Fe2Ga (space group Pnma)
functional: r²SCAN
electronic density of states at the Fermi level N(EF): 0.41 per eV per atom

tri-alpha-PbO2-type ZnTa2O6, neutral O vacancy defect, oxygen-rich environment
functional: r²SCAN
E_form: 6.1 eV

Ca2RuSbO6 (space group P21/c), at 600 K
functional: r²SCAN
lattice thermal conductivity κL: 3.4 W m⁻¹ K⁻¹
isotopically pure lattice thermal conductivity: 3.4 W m⁻¹ K⁻¹
lattice thermal conductivity at a grain size of 100 nm: 2.9 W m⁻¹ K⁻¹
lattice contribution to the thermal diffusivity: 1.0 mm²/s
isochoric heat capacity per unit volume: 3.28 MJ/(m³ K)
heat-capacity-weighted anharmonic phonon linewidth as a percentage of frequency: 4.2

Mg2Zn3SeS4 (space group No. 8), (100) surface
functional: r²SCAN
surface energy σ: 0.5 J m-2

Ni3PaO6 (space group No. 146)
functional: r2SCAN+U
E_above_hull: 118 meV/atom
crystallographic density Dx: 7.60 g/cm3
formation enthalpy with spin-orbit coupling: -2.026 eV atom⁻¹

BaZrGe2O7 (space group No. 5)
functional: r²SCAN
remark: signs depend on the cell's orientation
ionic contribution to the electro-optic coefficient r43: -1.98 pm/V
ionic contribution to the electro-optic coefficient r32: -1.96 pm/V
ionic contribution to the electro-optic coefficient r41: 1.30 pm/V
ionic contribution to the electro-optic coefficient r12: -1.03 pm/V
ionic contribution to the electro-optic coefficient r52: 0.52 pm/V
ionic contribution to the electro-optic coefficient r22: -0.02 pm/V

InSiTe3 (space group No. 162)
functional: r2SCAN+rVV10 shifted to the HSE06 gap
calculated absorption onset relative to the band gap: 0.63 eV
direct absorption onset at α = 10 μm⁻¹: 1.82 eV
direct optical absorption coefficient α at λ = 589 nm: 22 per μm
theoretical maximum power conversion efficiency of a 0.5 μm thick solar cell from direct absorption: 17.5 %

Ta5W (space group Cmmm)
functional: PET-OMat-S (machine-learned potential)
average volume per atom: 18 Å³/atom

CaNi2O3(O2) (space group No. 59)
functional: r2SCAN+U
average on-site harmonic force constant for calcium: 127 N/m
average on-site harmonic force constant for nickel: 373 N/m
average on-site harmonic force constant for oxygen: 216 N/m

C12H12N10O10S2Zn (space group No. 2)
functional: r2SCAN+rVV10
elastic shear modulus: 7.8 GPa
Young modulus: 20.4 GPa
Poisson's ratio ν: 0.31
crystallographic density Dx: 1.95 g/cm3
bulk modulus (K): 16.2 GPa
universal elastic anisotropy (AU): 2.2

Ba3Ge2N2 (space group No. 11)
functional: r2SCAN+rVV10
volume-specific absorption cross-section σ_abs/V of a small sphere in H₂O (400–700 nm): 12 μm²/μm³
volume-specific absorption cross-section σ_abs/V of a small sphere in H₂O (700–1350 nm): 4.0 μm²/μm³

Y4S5Te (space group C2/m), on the lattice of Bi4S5Te
functional: r²SCAN
calculated Eg: 0.9 eV